First-principles data

r²SCAN run on IrPt2Cu (space group Cmmm, orthorhombic), Mössbauer signal from 193Ir nuclei finished: Ir isomer shift relative to Ir metal = -0.15 mm/s
r²SCAN run on Gd2IrAl4Ge2 (space group I4/mmm, tetragonal), Mössbauer signal from 193Ir nuclei finished: Ir isomer shift relative to Ir metal = 0.89 mm/s